When Dy1 Nd2 Rb3 Se6 (space group #12) is calculated with DFT-HSE06 (remark: 4f levels left out), the calculated band-gap energy is 2.66 eV.
We ran DFT-r2SCAN on S on Si's site next to a vacancy of Si in diamond cubic Si (space group Fd-3m) and found that its pair binding energy for S_Si• + V_Si× -> (S_Si–V_Si)• (energy cost of separating the pair) is 2.45 eV, its pair binding energy for S_Si• + V_Si′ -> (S_Si–V_Si)× (energy cost of separating the pair) is 2.57 eV and its pair binding energy for S_Si× + V_Si′ -> (S_Si–V_Si)′ (energy cost of separating the pair) is 2.34 eV.
When Hf2Zr2C2SeS (space group P3m1) (2 + 2 superlattice) is calculated with PET-OMAD-S (machine-learned potential), the atomic volume is 15.2 Å³/atom.
When Au (110)/Ba3As14 (010) is calculated with r2SCAN+rVV10, the shortest interfacial contact distance is 2.51 Å and the interfacial dipole is 0.457 eV.
When Bi1 Mn2 O6 Sr1 (space group #107) is calculated with DFT-r2SCAN, the magnetization M is 0.70 μB per atom.
When C1 Mn1 Y2 Zn1 (space group #123) is calculated with DFT-r2SCAN (remark: With all its spins parallel, the crystal lies 246 meV per spin above this order in r2SCAN, which is far more than in the model. So its spins don't follow the model, and none of these values can be relied on), the Neel temperature is 825 K, the magnetic transition temperature (MFA) is 1150 K and the energy span of the magnon dispersion is 307 meV.
We ran r2SCAN + spin-orbit coupling on Br2 Cs4 O1 (space group #139) and found that its spin splitting of the valence band is 0.00 meV, its valence-band spin-splitting strength αv is 0.00 eV Å, its energy separation of the spin-split conduction bands is 0.00 meV and its spin-splitting strength α in the conduction band is 0.00 eV Å.
When Al substituting for B in Ga3BP4 (space group Amm2) (1 in 4) is calculated with DFT-HSE06, the calculated largest spacing between adjacent energy levels near the Fermi level is 1.801 eV and the calculated highest occupied to lowest unoccupied eigenvalue gap is 1.801 eV.
We ran DFT-r2SCAN on Ca2 Na3 O6 Ta1 (space group #70) and found that its NN Ta–O separation is 2.01 Å, its NN Ca–O separation is 2.31 Å and its NN Na–O separation is 2.36 Å.
When Ba1 Gd2 Ni1 O5 (space group #71) (calculated at 300 K) is calculated with r2SCAN+U, the frequency at 50% cumulative lattice thermal conductivity for 100 nm grains is 76 cm-1 and the frequency at 90% cumulative lattice thermal conductivity for 100 nm grains is 291 cm-1.
We ran r2SCAN + spin-orbit coupling on mobile holes (h⁺) in C3H11AlOSi (space group #15) (remark: The holes are so heavy that they may hop rather than move in bands, which the calculation assumes) and found that its 600 K Seebeck coefficient when doped to 1e+18 carriers per cubic centimeter is 762 μV/K, its 600 K Seebeck coefficient when doped to 1e+19 carriers per cubic centimeter is 563 μV/K, its 600 K Seebeck coefficient when doped to 1e+20 carriers per cubic centimeter is 364 μV/K and its 600 K Seebeck coefficient when doped to 1e+21 carriers per cubic centimeter is 162 μV/K.
We ran HSE06 + spin-orbit coupling on electrons in Ba4Zr3S10 (space group I4/mmm) and found that its (PF/τ)_max (300 K) is 6.4 ×10¹⁰ W/(m K² s), its (PF/τ)_max (600 K) is 13 ×10¹⁰ W/(m K² s) and its (PF/τ)_max (900 K) is 21 ×10¹⁰ W/(m K² s).
We ran DFT-HSE06 on Al2 Cu1 Pt2 Ti1(110) (space group #10) (3.8 Å thick layer) and found that its calculated band-gap energy is 0.00 eV.
When H1 I1 Pb1 Se1 (space group #186) is calculated with r2SCAN+rVV10, the zz component of the Pb electric-field-gradient tensor in its principal axis system is 6.64 ×10²¹ V/m², the EFG asymmetry parameter η at the Pb site is 0.00, the zz component of the H electric-field-gradient tensor in its principal axis system is 1.70 ×10²¹ V/m², the EFG asymmetry parameter η at the H site is 0.00, the magnitude of e²qQ/h at the H site is 0.118 MHz and the highest nuclear quadrupole resonance frequency of hydrogen is 0.088 MHz.
We ran DFT-r2SCAN on Mg1 Zr3 (space group #59) and found that its Zr–Zr nearest-neighbor distance is 3.11 Å and its NN Mg–Zr separation is 3.14 Å.
We ran r2SCAN+rVV10 with HSE06 band edges on a silver vacancy in Ag2 Se3 Sn1 (space group #44) and found that its (0/-1) charge transition level above the VBM is 0.08 eV and its (0/-1) charge transition level below the CBM is 0.03 eV.